DFT results

The (110) surface of Ti₂CO [I4₁/amd] (film 6.0 angstroms in thickness) was studied in PBEsol+DMFT, where its Sommerfeld coefficient γ equals 7.464 mJ/(mol K²).

VTe3 [Cmcm] was studied in PBEsol+DMFT, where its Sommerfeld coefficient γ equals 5.784 mJ/(mol K²).

half-Heusler HfPdSn [F4̄3m] was studied in r2SCAN, where its S_vib at 50 K equals 11.1 J/(mol K), its S_vib at 100 K equals 38.7 J/(mol K), its S_vib at 200 K equals 81.6 J/(mol K), its S_vib at 298 K equals 109.5 J/(mol K), its S_vib at 600 K equals 160.8 J/(mol K) and its S_vib at 1000 K equals 198.9 J/(mol K).

Within PBEsol, half-Heusler ZrIrSb is found to have a lowest zone-centre optic mode frequency (negative when imaginary) of 173.2 cm^-1, an average ε∞ of 15.89, an average linear CTE at room temperature of 6.394 ×10⁻⁶ K⁻¹, a mean Gruneisen parameter ⟨γ⟩ (300 K) of 1.679, a heat capacity Cp at room temperature of 71.61 J/(mol K) and a third-law entropy at 298.15 K of 100.65 J/(mol K).

TiS [P63/mmc] was studied in r2SCAN, where its S_vib at 50 K equals 1.4 J/(mol K), its S_vib at 100 K equals 9.0 J/(mol K), its S_vib at 200 K equals 28.8 J/(mol K), its S_vib at 298 K equals 45.0 J/(mol K), its S_vib at 600 K equals 77.4 J/(mol K) and its S_vib at 1000 K equals 102.4 J/(mol K). As measured, it has a standard entropy of 13.5 cal/(mol K) (298 K).

Within PBEsol+DMFT, Lu2NiIrAl4 [Amm2] is found to have a Sommerfeld coefficient γ of 10.976 mJ/(mol K²).

the Y-Ni-Zn compound Y₆Ni₂Zn [Immm] was studied in r2SCAN, where its formation energy relative to the convex hull equals 3 meV atom⁻¹, its cohesive energy equals 4.21 eV atom⁻¹, its electronic density of states at the Fermi level N(EF) equals 0.88 per eV per atom, its γ_band equals 18.63 mJ/(mol K²) and its density equals 5.34 g/cc.

the Cu-Sn-Bi compound CuSnBi [F4̄3m] was studied in PBEsol (remark: doubtful: differences from other cells or methods may come from unequal k-meshes, smearings or other settings), where its average linear CTE at room temperature equals 18.60 ×10⁻⁶ K⁻¹, its mean Gruneisen parameter ⟨γ⟩ (300 K) equals 2.290, its heat capacity Cp at room temperature equals 76.38 J/(mol K) and its third-law entropy at 298.15 K equals 145.86 J/(mol K).

Within r²SCAN+rVV10, Cs₂LiLuCl₆ (cesium lithium lutetium chloride) [Fm3̄m] is found to have a constant-volume heat capacity at 50 K of 108 J/(mol K), a constant-volume heat capacity at 100 K of 181 J/(mol K), a constant-volume heat capacity at 200 K of 227 J/(mol K), a constant-volume heat capacity at 298 K of 239 J/(mol K), a constant-volume heat capacity at 600 K of 247 J/(mol K) and a constant-volume heat capacity at 1000 K of 248 J/(mol K).

Within PBEsol+DMFT, the Pt-Pd compound Pt₃Pd₄ [R3] (using the Pt₃Ni₄ cell parameters) is found to have a Sommerfeld coefficient γ of 25.641 mJ/(mol K²).

the Ti-Nb-Rh-Al compound Ti₂NbRh₂Al₅ [P4/mbm] was studied in r2SCAN, where its formation energy relative to the convex hull equals 76 meV atom⁻¹, its cohesive energy equals 5.15 eV atom⁻¹, its electronic density of states at the Fermi level N(EF) equals 0.27 per eV per atom, its γ_band equals 6.3 mJ/(mol K²) and its density equals 5.62 g/cc.

the Ca-Mg-Sn compound Ca₃Mg₂Sn₄ [C2/m] was studied in r2SCAN, where its formation energy relative to the convex hull equals 43 meV atom⁻¹, its cohesive energy equals 3.10 eV atom⁻¹, its electronic density of states at the Fermi level N(EF) equals 0.21 per eV per atom, its γ_band equals 4.41 mJ/(mol K²), its density equals 4.22 g/cc and its formation energy with SOC equals -0.574 eV atom⁻¹.